Task: estimate the r2SCAN result for strontiohurlbutite (SrBe2(PO4)2).
Answer: electrons per atom (filled shells, P 3p) 1.1, band centre from the valence band top (filled shells, P 3p) -5.07 eV, electrons per atom (filled shells, O 2p) 5.1 and band centre from the valence band top (filled shells, O 2p) -2.68 eV

Q: What does r²SCAN+U give for InGaVF6 (P312, trigonal)?
A: The electrons per atom (filled shells, In 5s) is 1.9, the band centre from the valence band top (filled shells, In 5s) is -2.71 eV, the electrons per atom (filled shells, In 5p) is 0.3, the band centre from the valence band top (filled shells, In 5p) is -6.33 eV, the electrons per atom (filled shells, Ga 4s) is 0.4 and the band centre from the valence band top (filled shells, Ga 4s) is -9.38 eV.

Q: What does r²SCAN+rVV10 give for indium monoselenide (Pnnm, orthorhombic)?
A: The electrons per atom (filled shells, In 5s) is 1.1, the band centre from the valence band top (filled shells, In 5s) is -5.22 eV, the electrons per atom (filled shells, In 5p) is 1.6, the electrons per atom (filled shells, Se 4p) is 4.5 and the band centre from the valence band top (filled shells, Se 4p) is -2.61 eV.

Task: estimate the r2SCAN result for ScVC2 (P63/mmc, hexagonal).
Answer: electrons per atom (filled shells, Sc 3d) 1.9, band centre from the Fermi level (filled shells, Sc 3d) -3.17 eV, electrons per atom (filled shells, V 3d) 3.8, band centre from the Fermi level (filled shells, V 3d) -3.16 eV, electrons per atom (filled shells, C 2p) 3.3 and band centre from the Fermi level (filled shells, C 2p) -4.80 eV

Task: estimate the r2SCAN result for NiPt2Ge3 (C2/m, monoclinic).
Answer: electrons per atom (filled shells, Ni 3d) 8.9, band centre from the Fermi level (filled shells, Ni 3d) -2.31 eV, electrons per atom (filled shells, Pt 5d) 8.9, band centre from the Fermi level (filled shells, Pt 5d) -4.29 eV, electrons per atom (filled shells, Ge 4s) 1.5 and band centre from the Fermi level (filled shells, Ge 4s) -9.13 eV

Task: estimate the r²SCAN+rVV10 result for C6H6BrNO2 (P21/c).
Answer: electrons per atom (filled shells, N 2p) 3.4, band centre from the valence band top (filled shells, N 2p) -6.90 eV, electrons per atom (filled shells, Br 4p) 5.7 and band centre from the valence band top (filled shells, Br 4p) -0.27 eV

Q: What does r2SCAN give for Gd4Ni6Al23 (C2/m, monoclinic)?
A: The electrons per atom (filled shells, Gd 5d) is 2.6, the band centre from the Fermi level (filled shells, Gd 5d) is -2.53 eV, the electrons per atom (filled shells, Gd 4f) is 7.0, the band centre from the Fermi level (filled shells, Gd 4f) is -5.10 eV, the electrons per atom (filled shells, Ni 3d) is 8.9 and the band centre from the Fermi level (filled shells, Ni 3d) is -2.76 eV.

Task: estimate the r2SCAN result for La2HfN2Se2 (I4/mmm, tetragonal).
Answer: electrons per atom (filled shells, N 2p) 4.1, band centre from the valence band top (filled shells, N 2p) -2.44 eV, electrons per atom (filled shells, Se 4p) 4.6 and band centre from the valence band top (filled shells, Se 4p) -2.65 eV

Task: estimate the r²SCAN+rVV10 result for Rb4Sc3PaSe8 (R-3m, rhombohedral).
Answer: electrons per atom (filled shells, Se 4p) 4.9 and band centre from the Fermi level (filled shells, Se 4p) -3.88 eV

Q: What does r²SCAN+rVV10 give for C18H10Cl2N2O4 (P21/c, monoclinic)?
A: The electrons per atom (filled shells, N 2p) is 3.5, the band centre from the valence band top (filled shells, N 2p) is -4.45 eV, the electrons per atom (filled shells, Cl 3p) is 5.0 and the band centre from the valence band top (filled shells, Cl 3p) is -3.38 eV.

Q: What does r²SCAN+rVV10 give for Ag2InSe3 (Fdd2, orthorhombic)?
A: The electrons per atom (filled shells, Ag 4d) is 9.7, the band centre from the Fermi level (filled shells, Ag 4d) is -3.61 eV, the electrons per atom (filled shells, In 5s) is 1.0, the band centre from the Fermi level (filled shells, In 5s) is -6.15 eV, the electrons per atom (filled shells, In 5p) is 1.6 and the electrons per atom (filled shells, Se 4p) is 4.7.

Q: What does r2SCAN give for YMg2Cr3S8 (R-3m, rhombohedral)?
A: The electrons per atom (filled shells, Y 4d) is 1.8, the electrons per atom (filled shells, Cr 3d) is 4.6, the band centre from the valence band top (filled shells, Cr 3d) is -1.89 eV, the electrons per atom (filled shells, S 3p) is 4.9 and the band centre from the valence band top (filled shells, S 3p) is -2.41 eV.

Q: What does r²SCAN+rVV10 give for Rb4K2BiSb (P-6m2, hexagonal)?
A: The electrons per atom (filled shells, Rb 4p) is 6.0, the band centre from the valence band top (filled shells, Rb 4p) is -12.28 eV, the electrons per atom (filled shells, K 3p) is 6.0, the band centre from the valence band top (filled shells, K 3p) is -14.78 eV, the electrons per atom (filled shells, Bi 6s) is 1.8 and the band centre from the valence band top (filled shells, Bi 6s) is -8.95 eV.

Q: What does r²SCAN+rVV10 give for Sr8Bi5Te (I-4, tetragonal)?
A: The electrons per atom (filled shells, Bi 6s) is 1.8, the band centre from the Fermi level (filled shells, Bi 6s) is -9.65 eV, the electrons per atom (filled shells, Bi 6p) is 4.8, the band centre from the Fermi level (filled shells, Bi 6p) is -1.02 eV, the electrons per atom (filled shells, Te 5s) is 1.9 and the band centre from the Fermi level (filled shells, Te 5s) is -10.89 eV.

Q: What does r²SCAN+rVV10 give for Fr2EuAgBr6 (Fm-3m, cubic)?
A: The electrons per atom (filled shells, Ag 4d) is 9.8, the band centre from the Fermi level (filled shells, Ag 4d) is -2.53 eV, the electrons per atom (filled shells, Eu 5d) is 1.7, the electrons per atom (filled shells, Eu 4f) is 6.5, the band centre from the Fermi level (filled shells, Eu 4f) is -0.87 eV and the electrons per atom (filled shells, Br 4p) is 5.5.

Task: estimate the r²SCAN+rVV10 result for AuScSnSe3 (Pnma, orthorhombic).
Answer: electrons per atom (filled shells, Se 4p) 4.6 and band centre from the valence band top (filled shells, Se 4p) -3.28 eV

Q: What does r2SCAN give for Ti5CoSb2 (I4/mcm, tetragonal)?
A: The electrons per atom (filled shells, Ti 3d) is 3.0, the band centre from the Fermi level (filled shells, Ti 3d) is -1.55 eV, the electrons per atom (filled shells, Co 3d) is 7.8, the band centre from the Fermi level (filled shells, Co 3d) is -2.18 eV, the electrons per atom (filled shells, Sb 5s) is 1.5 and the band centre from the Fermi level (filled shells, Sb 5s) is -10.46 eV.

Task: estimate the r2SCAN result for DyMo2SbO9 (C2/c, monoclinic).
Answer: electrons per atom (filled shells, Sb 5p) 1.5, band centre from the valence band top (filled shells, Sb 5p) -3.11 eV, electrons per atom (filled shells, O 2p) 4.8 and band centre from the valence band top (filled shells, O 2p) -2.61 eV

Task: estimate the r2SCAN result for LiBi3S5 (C2/m).
Answer: electrons per atom (filled shells, Bi 6s) 1.9, band centre from the valence band top (filled shells, Bi 6s) -9.93 eV, electrons per atom (filled shells, Bi 6p) 2.2, electrons per atom (filled shells, S 3p) 4.7 and band centre from the valence band top (filled shells, S 3p) -2.12 eV

Task: estimate the r2SCAN result for AgCuZrS3 (Pnma, orthorhombic).
Answer: electrons per atom (filled shells, Ag 4d) 9.8, band centre from the valence band top (filled shells, Ag 4d) -3.77 eV, electrons per atom (filled shells, Cu 3d) 9.6, band centre from the valence band top (filled shells, Cu 3d) -2.55 eV, electrons per atom (filled shells, Zr 4d) 2.7 and electrons per atom (filled shells, S 3p) 4.8

Task: estimate the r2SCAN result for Pd2TeSe2 (P21/m, monoclinic).
Answer: electrons per atom (filled shells, Se 4p) 4.2 and band centre from the Fermi level (filled shells, Se 4p) -3.73 eV

Task: estimate the r2SCAN result for Y6GaS4 (Cmcm, orthorhombic).
Answer: electrons per atom (filled shells, Y 4d) 2.1, band centre from the Fermi level (filled shells, Y 4d) -3.05 eV, electrons per atom (filled shells, Ga 4s) 1.2, band centre from the Fermi level (filled shells, Ga 4s) -6.18 eV, electrons per atom (filled shells, Ga 4p) 2.6 and band centre from the Fermi level (filled shells, Ga 4p) -1.63 eV

Q: What does r2SCAN give for Ce2Ni3CuSi4 (P-4m2)?
A: The electrons per atom (filled shells, Cu 3d) is 9.6, the band centre from the Fermi level (filled shells, Cu 3d) is -3.72 eV, the electrons per atom (filled shells, Si 3p) is 2.9 and the band centre from the Fermi level (filled shells, Si 3p) is -3.29 eV.

Task: estimate the r2SCAN result for YSc2Pd4In (R-3m).
Answer: electrons per atom (filled shells, In 5s) 1.2, band centre from the Fermi level (filled shells, In 5s) -6.21 eV, electrons per atom (filled shells, In 5p) 2.5 and band centre from the Fermi level (filled shells, In 5p) -2.89 eV